First-principles data

Within r2SCAN shifted to the HSE06 gap, BaCaZnO<sub>3</sub> (Cmcm, #63) is found to have an E<sub>onset</sub> (direct absorption, α = 1/μm) of 4.40 eV, a calculated offset of the absorption onset above the band gap of 0.05 eV, an E<sub>onset</sub> (direct absorption, α = 10/μm) of 5.16 eV, an α<sub>dir</sub>(589 nm) of 0.00 per μm and an ideal PCE at 0.5 μm absorber thickness (direct transitions only) of 0.0 %. Ta2CrPt9 (P4/mmm) was studied in r2SCAN, where its average Bader charge of Ta equals 1.86 e, its average Bader charge of Cr equals 1.08 e and its average Bader charge of Pt equals -0.53 e. In<sub>2</sub>VCl<sub>2</sub>F<sub>2</sub> (C2/m, #12) was studied in HSE06, where its size of the largest magnetic moment inside any vanadium atomic sphere equals 2.21 μ_B. Within r2SCAN with HSE06 band edges, a Zn-site vacancy in ordered Mg<sub>0.125</sub>Zn<sub>0.875</sub>O (Cm, #8) (site 2a at 0.09 0 0.67) is found to have a ZPL (e⁻ capture at q = -1) of 1.25 eV, a d<sub>FC</sub> (electron capture, initial charge state -1) of 0.57 eV, an average phonon energy ⟨ħω⟩ for electron trapping at a defect of charge -1 of 52 meV, a HR factor S, lower limit (e⁻ capture, charge state -1) of 10.9, a classical barrier height E<sub>b</sub> for radiationless electron capture at defect charge -1 of 0.20 eV and a photoluminescence peak energy for radiative recombination of a conduction-band electron with the defect in charge state -1 of 0.68 eV. Within r2SCAN, Ag15In4Al (P4/mmm) is found to have an average Bader charge of Ag of -0.18 e, an average Bader charge of In of 0.44 e and an average Bader charge of Al of 1.00 e. ZrTiNi2Si2 (R3m) was studied in r2SCAN, where its orientationally averaged effective hole mass (harmonic average) equals 0.878 mₑ, its arithmetic mean of the Voigt and Reuss shear moduli equals 95.35 GPa, its Hill-averaged Young's modulus equals 239.1 GPa, its elastic stiffness constant C<sub>11</sub> equals 292.6 GPa and its elastic stiffness constant C<sub>12</sub> equals 95.16 GPa. CeBiO<sub>2</sub>Cl<sub>2</sub> (P4mm, #99) was studied in r2SCAN+U, where its V<sub>zz</sub> at the Bi nucleus equals -10.2 ×10²¹ V/m², its EFG asymmetry (Bi) equals 0.01, its absolute value of eQV_zz/h at the bismuth nucleus equals 104 MHz, its highest NQR transition frequency for Bi equals 17.4 MHz, its V<sub>zz</sub> at the O nucleus equals 5.29 ×10²¹ V/m² and its EFG asymmetry (O) equals 0.85. Within r2SCAN, CrRuRh<sub>2</sub> (I4/mmm, #139) is found to have a d<sub>NN</sub>(Cr–Ru) of 2.67 Å and a shortest Rh–Rh bond length of 2.67 Å. Within r2SCAN, Nb<sub>3</sub>FeB<sub>7</sub> (Cmcm, #63) is found to have a Re(ε) at 633 nm of -7.5 and an imaginary permittivity ε″ at 633 nm of 25. CsLi3Y2S5 (Cmcm) was studied in r2SCAN, where its energy separation between the two highest valence bands equals 0.00 eV. Within r2SCAN, LaTi<sub>4</sub>Se<sub>8</sub> (R-3m, #166) is found to have a density of 4.90 g/cc. The (011) surface of Sr2ZnBi2 (Ibam) (ending in Bi over Sr) was studied in r2SCAN+rVV10, where its average surface stress (f<sub>xx</sub> + f<sub>yy</sub>)/2 (positive in tension) equals 0.6 N/m.